With r²SCAN, we obtain for YRh₄Be₆ in P-6m2 a conventional cell volume (11 atoms) of 135.7 Å³ and a volume per atom of 12.34 Å³. Calculations on Ca₃Ir₄Al₄ in I-43m with r²SCAN yield a conventional cell volume (Z = 2) of 441.1 Å³. Calculations on ZrMo₂O₈ in Pmn2₁ with HSE yield a conventional cell volume (22 atoms) of 403.0 Å³. Calculations on Ta2Mo in P4/mmm with mBEEF yield a conventional cell volume (Z = 2) of 99.19 Å³. With PET-OMATPES (a learned potential that was trained on r²SCAN), at its own relaxed structure and not DFT's, we obtain for antifluorite Be₂C a conventional cell volume (12 atoms) of 80.88 Å³. With GGA-PBEsol, we obtain for ZrCr₂Al₄ in I4/mmm a conventional cell volume (Z = 2) of 206.1 Å³. With GGA-PBE, we obtain for rock-salt TiN in Fm-3m a conventional cell volume of 76.73 Å³ and a number of atoms in the cell of 8. With SevenNet-l3i5 (machine-learned potential), we obtain for Ba₂FeTaO₆ in Fm-3m a conventional cell volume (Z = 4) of 550.9 Å³ and a volume per atom of 13.77 Å³. With GGA-PBEsol, we obtain for La4Pt2Pd2AsP3 in Imm2 a conventional cell volume of 499.7 Å³ and a number of formula units Z of 2. With r²SCAN, we obtain for V₃Co in Fm-3m a conventional cell volume of 198.4 Å³ and a number of atoms in the cell of 16. Calculations on SiPtO₄ in Cmmm with r²SCAN yield a conventional cell volume of 112.6 Å³ and a number of atoms in the cell of 12. With r²SCAN, we obtain for EuRhIrSi₂ in I-4m2 a conventional cell volume (10 atoms) of 170.8 Å³ and a volume per atom of 17.08 Å³.